Simulation summary

compound	symmetry	case	method	remark	result
Ba4AsP	P4/mmm	(101) surface, 13.2 Å film	WC	doubtful: the pseudopotential, basis or grid may have caused an error	workfunction 1.47 eV
BiHfSe	P3m1	-	r2SCAN+rVV10	-	E_form -0.82 eV/atom
Au2In2Pd3	R-3m	-	r2SCAN	-	shear modulus μ 21.3 GPa; Young's modulus (Y) 60.3 GPa; Poisson coefficient 0.41; density ρ 12.8 g/cm^3; K 112 GPa; universal anisotropy factor AU 18
amorphous Y50Zr50 oxide	-	-	r2SCAN+rVV10	a learned potential made the glass	mean Born effective charge of oxygen -2.51 e; mean Born effective charge of yttrium 3.85 e; mean Born effective charge of zirconium 4.92 e
CHf6Sn	R-3	-	r2SCAN	-	N(EF) with SOC 0.61 per eV per atom
CuO2Sc	C2/m	-	r2SCAN	-	median optical transition energy 6.209 eV
Ge3LiSbTe5	R3m	-	r2SCAN+rVV10	-	E_above_hull 33 meV/atom; cohesive energy Ec 3.13 eV/atom; density ρ 5.98 g/cm^3; DFT+SOC formation energy -0.210 eV/atom
LiSrAs	Pnma	-	HSE06 + SOC	-	Seebeck coefficient S (undoped, DOS scattering, 900 K) 225 μV/K
AuF5Mg	P-1	-	r2SCAN	-	frequency of the most intense IR-active phonon 586 cm-1; integrated intensity of the strongest infrared absorption band 364 km/mol; sum of infrared (IR) band intensities 1632 km/mol; maximum polar LO phonon wavenumber 673 cm-1
B2Ba2KNaO6	C2/m	-	r2SCAN	-	me* 0.65 m_e
Cu2Hf	P6/mmm	-	r2SCAN	-	K0 141 GPa
O2RbTl	R3m	-	SOGGA	-	lowest q = 0 optical phonon frequency ν_opt (minus sign if imaginary) 66.41 cm-1
nitrosonium hexafluorophosphate	R3	-	r2SCAN+rVV10	-	density ρ 2.81 g/cm^3; cohesive energy Ec 3.96 eV/atom
IGZO	P2/m	F dopant on an O site adjacent to a N dopant on an O site, ordered alloy	HSE06	-	pairing energy for Fermi level in the middle of the gap (energy released on pairing) 0.04 eV; pairing energy for Fermi level at the conduction band minimum (energy released on pairing) 0.62 eV; pairing energy for neutral defects (energy released on pairing) 1.48 eV
Li2N2Np	P-3m1	-	r2SCAN	-	me* (DOS) 4.0 m_e; electron effective density of states (Nc) at 300 K 2e+20 per cm³; splitting between the lowest CB and the next like-spin CB 0.27 eV; hole mass 6.5 m_e; density of states effective mass of holes 7.9 m_e; valence-band effective DOS at 300 K 5.6e+20 per cm³
Ca2Ga4MgPt3	P-4m2	-	r2SCAN	-	magnitude of CQ(Mg) 2.49 MHz; Mg NQR frequency ν_NQR (highest line) 0.748 MHz